DFT results

When In₅AlP₆ (Pmm2) is calculated with DFT-PBEsol, the lowest zone-centre optic mode frequency (negative when imaginary) is 49.10 cm^-1.
We ran DFT-HSE06 on half-Heusler MgPtSb (remark: without LO-TO splitting) and found that its ω_max(Γ) is 242 cm^-1.
Experiment gives In2O3 (Ia-3) an electron mass of 0.3 m_e (crystalline). We ran TPSS on Rh2O3(II)-type indium(III) oxide and found that its electron effective mass m* is 0.14 mₑ.
We ran DFT-PBEsol on CdMg₇O₈ (P3m1) and found that its cell volume per atom is 12.4 Å^3/atom.
We ran Meep, on r2SCAN with the gap of HSE06 on Nd6RuO12 (R-3) and found that its extinction ratio of the wire-grid polariser at a wavelength of 248 nm is 2.7 dB and its transmission of the wire grid at 248 nm is 89 %.
We ran DFT-r2SCAN on Li₃CaVN₃ (R3̄) and found that its r²SCAN energy gap without spin-orbit interaction is 2.64 eV.
When GeP2O6F2 (P-3) is calculated with mBEEF, the electron effective mass m* is 0.79 mₑ.
When the (10-10) surface of CdZnSe2 (P3m1) (ending in ZnSe over CdSe, from the bulk band edges) is calculated with DFT-HSE06, the valence band maximum below the vacuum level is 6.29 eV.
When Lu₄AlSiNO₈ (P2₁/c) is calculated with r2SCANh, the computed band-gap energy is 5.01 eV.
We ran PET-OMat-S (machine-learned potential) on BaCuGaSn2 (I4mm) and found that its E_form is -0.42 eV/atom.
We ran r2SCAN with spin–orbit coupling on Nb₆VGa (Pm3̄) and found that its spin-only magnetisation is 0.11 T.
We ran r2SCAN+rVV10 on CdSb₆S₈I₄ (P1̄) and found that its elastic constant C44 is 8.2 GPa, its elastic constant C55 is 12.9 GPa, its elastic constant C66 is 8.0 GPa, its elastic constant C14 is 1.4 GPa, its elastic constant C15 is -0.2 GPa and its elastic constant C16 is -1.8 GPa.
When Ba3PtO4 (I4/mmm) is calculated with DFT-r2SCAN, the computed volume deformation potential of the minimum direct band gap is -1.00 eV and the bulk modulus B is 83.4 GPa.
We ran r2SCAN+U on Ba2Mn(AsO4)2 (P-1) and found that its hull distance is 65 meV per atom and its D_calc is 4.86 g/cm^3.
When KSrUCl6 (P-31c) is calculated with r2SCAN+U, the hull distance is 55 meV per atom and the D_calc is 3.08 g/cm^3.
When In₅P₂Sb₃ (Imm2) is calculated with mTASK, the computed band-gap energy is 0.49 eV.
When LaTiS3 (Pnma) is calculated with DFT-r2SCAN, the nearest-neighbour bond length d(Ti–S) is 2.39 angstrom and the nearest-neighbour bond length d(La–S) is 2.97 angstrom.
When Zr₄C₂SbS (P6̄m2) is calculated with DFT-r2SCAN, the cell volume per atom is 16.8 Å^3/atom.
When Ba₂YPd₃Sb₄ (P4̄m2) is calculated with r2SCAN+rVV10, the wavelength of the dip in reflectivity is 600 nm and the R at the reflectance dip is 34 %.
When La2TaNbSe8 (C2) is calculated with DFT-PBEsol, the lowest zone-centre optic mode frequency (negative when imaginary) is 41.74 cm^-1.
When HfZrO₄ (HZO) (P2/c) is calculated with DFT-HSE06, the computed smallest direct band-gap energy E_g,dir is 6.13 eV and the computed band gap including spin-orbit coupling is 6.12 eV.
We ran PBEsol+DMFT on Ru5Ir3AgCu (P3m1) and found that its maximum dynamically screened moment of a d shell in the paramagnetic state is 0.450 μB and its largest instantaneous d-shell moment m_inst is 1.607 μB.
When Rb₂Co(SeO₄)₂·6H₂O (P2₁/c) is calculated with r2SCAN+U, the bulk modulus is 26 GPa.
When CoRhPt6 (P4/mmm) is calculated with DFT-r2SCAN, the J_s is 0.55 T and the spin polarization ratio at the Fermi level is -28 %.
We ran r2SCAN+rVV10 with HSE06 band edges on ML PdSe₂ on an Ag (100) electrode (remark: this method failed a lab check: a barrier's change between two contacts, against spectra) and found that its n-type SBH is 0.647 eV and its p-type SBH is 1.60 eV.
We ran PBE0 on Mg₂Ti₃O₈ (P1̄) and found that its static ε_r is 22.0.
When KLi2BO3 (Pnma) is calculated with DFT-r2SCAN, the computed smallest direct band-gap energy E_g,dir is 4.91 eV.
We ran optB88-vdW on TiWCoCu (Pmmm) (remark: without LO-TO splitting) and found that its ω_max(Γ) is 318 cm^-1.
When the (100) Sr₂SnGe surface (P2₁/m) (Sn-terminated, with Sr beneath) is calculated with DFT-r2SCAN, the Δz of surface Sn (positive away from the slab center) is -0.02 angstrom.
When YLuF6 (Fm-3m) is calculated with PET-MAD-S 1.6 (machine-learned potential), the bulk modulus is 82 GPa.
We ran DFT-HSE06 on the Zr 3d5/2 core level of Zr3AlN (Cmcm) and found that its core-level binding energy referenced to the Fermi level is 177.92 eV.
We ran DFT-r2SCAN on Be₂C₃ (Pnnm) and found that its lowest zone-centre optic mode frequency (negative when imaginary) is 268.2 cm^-1, its ⟨ε_∞⟩ is 6.853 and its mean long-wavelength refractive index is 2.618.